{"compound": "PtTiSF6", "space_group": "C2221", "method": "r²SCAN+U+rVV10", "formation energy from the elements [eV per atom]": -2.55}
{"compound": "PtGe2Te2Se2", "space_group": "C2/m", "system": "electrons", "method": "HSE06+SOC", "Seebeck coefficient α for a doping density of 1e+18/cm³ at 300 K [uV/K]": -258, "Seebeck coefficient α for a doping density of 1e+19/cm³ at 300 K [uV/K]": -137, "Seebeck coefficient α for a doping density of 1e+20/cm³ at 300 K [uV/K]": -99, "Seebeck coefficient α for a doping density of 1e+21/cm³ at 300 K [uV/K]": -46}
{"compound": "zincblende gallium arsenide", "space_group": "F-43m", "system": "(v_As–Si_As) defect complex", "method": "r2SCAN meta-GGA", "metastable (2+/+) CTL above the VBM [eV]": 0.18, "metastable (+/0) CTL above the VBM [eV]": -0.08, "metastable (0/−) CTL above the VBM [eV]": 0.88, "metastable (−/2−) CTL above the VBM [eV]": 0.76}
{"compound": "C3H20N4Te10", "space_group": "Fmm2", "method": "DFT-LDA", "remark": "doubtful: it includes the strain energy of another functional's geometry", "formation energy from the elements [eV per atom]": 0.01}
{"compound": "cubic tantalum (100) on a cubic germanium telluride (100) substrate", "method": "r²SCAN+rVV10", "remark": "this method failed a lab check: work of separation", "work per unit area to separate the interface into two free surfaces [J m⁻²]": 3.48}
{"compound": "barium triselenide (BaSe3)", "space_group": "P-421m", "system": "p-type carriers", "method": "r²SCAN+SOC", "remark": "The undoped crystal's own electrons and holes change the coefficient by 10 μV/K or more up to 10¹⁸ per cm³ at 900 K, and the second set's often at heavier doping and lower temperature too. Those values hang on the gap, and on giving electrons and holes the same relaxation time. r2SCAN usually makes a gap too narrow. HSE06 gives these bands a gap of 1.85 eV", "maximum power factor divided by relaxation time at 300 K [×10¹⁰ W/(m K² s)]": 21, "maximum power factor divided by relaxation time at 600 K [×10¹⁰ W/(m K² s)]": 43, "maximum power factor divided by relaxation time at 900 K [×10¹⁰ W/(m K² s)]": 50}
{"compound": "glassy Si32B10C58 (at.%, density 2.629 g/cm³)", "method": "r²SCAN+rVV10", "remark": "a learned potential made the glass", "harmonic heat capacity at 500 K [J g⁻¹ K⁻¹]": 1.11, "harmonic heat capacity at 600 K [J g⁻¹ K⁻¹]": 1.20}
{"compound": "MgAg3Au", "space_group": "Cmcm", "method": "r2SCAN meta-GGA", "interband ε2 at 0.5 eV": 136, "interband ε2 at 0.75 eV": 58, "interband ε2 at 1 eV": 26, "interband ε2 at 1.25 eV": 13, "interband ε2 at 1.5 eV": 7.4, "interband ε2 at 2 eV": 3.1}
{"compound": "MgTaCo4Ga2", "space_group": "P4/mmm", "method": "MACE-MPA-0 (machine-learned potential)", "lowest ω_opt(Γ) (< 0 if imaginary) [cm^-1]": 118.1}
{"compound": "Sr2Pt2Cd", "space_group": "Immm", "method": "r2SCAN meta-GGA", "D(EF) [per eV per atom]": 0.45}
{"compound": "Cu2AlBSe4", "space_group": "I-4", "system": "(100)-oriented surface, 8.1 Å thin film", "method": "HSE06 hybrid DFT", "remark": "doubtful: the cells may differ in a second way, such as a distortion that only some of them made, so their differences needn't come from the stated change", "VBM depth below vacuum [eV]": 6.06}
{"compound": "SrPmAgS3", "space_group": "P21/m", "method": "r²SCAN shifted to the HSE06 gap", "RI (long-wavelength limit)": 2.38, "clamped-ion dielectric permittivity ε(∞)": 5.68, "real part of the complex refractive index at 589 nm": 2.54, "birefringence Δn at long wavelengths": 0.038, "Δn at 589 nm": 0.048, "photon energy hν at the 1 per micron onset of direct absorption [eV]": 2.72}